Computed values

With r2SCAN, we obtain for BeGa2Se4 (space group I-4) a net magnetic moment of 0.00 μB/atom. Calculations on CsAsO3 (space group Pbcm) with PBE yield a net magnetic moment of 0.00 μB/atom.